* Hf(0001)/Ta2C(01−12) (anti-CdI2 type) stack: r2SCAN+rVV10 W_sep 4.07 J m⁻², adhesion work (no more than twice the surface energy of the metal) 4.07 J m⁻², contact angle 28 deg, equilibrium interface separation d_eq 1.95 angstrom
* NaF(100) on top of CuGaS2(101): r2SCAN+rVV10 W_sep 0.234 J m⁻², minimum atom–atom distance between film and substrate 2.16 angstrom, interface dipole -0.919 eV
* P6/mmm MgB2(10-10) on C2/m MgV2O6(001): r2SCAN+rVV10 (remark: this method failed a lab check: work of separation) W_sep 2.00 J m⁻²
* ScAlN2(100) [wurtzite (11-20)] on top of InGaO3(0001): r2SCAN+rVV10 W_sep 2.83 J m⁻², minimum atom–atom distance between film and substrate 1.71 angstrom, interface dipole 0.34 eV
* Al(111)/LaOBr(001) (matlockite type) stack: r2SCAN+rVV10 (remark: this method failed a lab check: a work of adhesion's change between two substrates) W_sep 0.25 J m⁻², adhesion work (no more than twice the surface energy of the metal) 0.25 J m⁻², contact angle 139 deg
* Ga2Te5(121) on top of CuCrO2(01-12): r2SCAN+rVV10 W_sep 0.650 J m⁻², minimum atom–atom distance between film and substrate 2.04 angstrom, interface dipole 0.566 eV
* InN(0001)A on top of Cd2GeAs4(100): r2SCAN+rVV10 W_sep 1.66 J m⁻², minimum atom–atom distance between film and substrate 1.78 angstrom
* Bi2OS2(001) on top of SrMg2As2(0001): r2SCAN+rVV10 W_sep 0.63 J m⁻², minimum atom–atom distance between film and substrate 2.59 angstrom
* Ni2Si(100) on top of PtS(101): r2SCAN+rVV10 (remark: this method failed a lab check: work of separation) W_sep 2.30 J m⁻²
* Fm-3m PbS(100) on P3121 BaZnO2(01-12): r2SCAN+rVV10 W_sep 0.969 J m⁻², minimum atom–atom distance between film and substrate 2.20 angstrom, interface dipole 0.268 eV
* Ni(001)/Zr-terminated SrZrO3(101) (orthorhombic perovskite type) stack: r2SCAN+rVV10 (remark: this method failed a lab check: a work of adhesion's change between two substrates) W_sep 1.64 J m⁻², adhesion work (no more than twice the surface energy of the metal) 1.64 J m⁻², contact angle 116 deg
* tetragonal ZrO2(001) on top of MgSiN2(010): r2SCAN+rVV10 W_sep 3.20 J m⁻², minimum atom–atom distance between film and substrate 1.66 angstrom, interface dipole 1.02 eV